{"formula": "Mn(H2PO4)2·2H2O", "sg": "P2_1/c, monoclinic", "xc": "r²SCAN+U+rVV10", "Curie–Weiss temperature [K]": -5.8}
{"formula": "Au4BiSb", "sg": "Amm2, orthorhombic", "xc": "DFT-r2SCAN", "mean net atomic charge of Au from Bader analysis [e]": -0.35, "mean net atomic charge of Bi from Bader analysis [e]": 0.72, "mean net atomic charge of Sb from Bader analysis [e]": 0.66}
{"formula": "K/ZnTe(110) contact", "xc": "r²SCAN with HSE06 band edges", "remark": "this method failed a lab check: a barrier's change between two contacts on one III–V crystal; this method failed a lab check: a barrier's change between two nitrides or other such compounds on Si or Ge", "ΦBn [eV]": 1.54, "ΦBp [eV]": 0.42}
{"formula": "C6H4F4Br2N2", "sg": "P-1, triclinic", "xc": "rVV10", "isotropic shear modulus μ (Hill approximation) [GPa]": 6.51, "polycrystalline Young's modulus (Hill) [GPa]": 16.86, "Poisson's ratio (Voigt–Reuss–Hill average)": 0.294}
{"formula": "YbBi2O4Cl", "sg": "P4/mmm, tetragonal", "xc": "DFT-r2SCAN", "average on-site harmonic force constant for ytterbium [N/m]": 193, "average on-site harmonic force constant for bismuth [N/m]": 222, "average on-site harmonic force constant for oxygen [N/m]": 162, "average on-site harmonic force constant for chlorine [N/m]": 32}
{"formula": "rutile titanium(IV) oxide", "case": "phosphorus at an interstitial site (P_i)", "xc": "r²SCAN with HSE06 band edges", "remark": "further charges may be stable", "zero-phonon transition energy for hole capture by the q = +4 defect [eV]": 3.16, "reorganization energy for hole capture by the q = +4 defect [eV]": 0.73, "average phonon energy for hole capture in charge state +4 [meV]": 86, "HR factor S, lower limit (h⁺ capture, charge state +4)": 8.4, "ΔEb (classical, nonradiative hole capture, q = +4) [eV]": 2.05, "peak emission energy Eem for hole capture at charge +4 (if radiative) [eV]": 2.44}
{"formula": "Ta2VSb", "sg": "Ama2, orthorhombic", "xc": "DFT-r2SCAN", "bulk modulus K [GPa]": 193}
{"formula": "Y4Sb3Te", "sg": "Cmmm", "xc": "DFT-r2SCAN", "mean atomic volume [Å³/atom]": 29.8}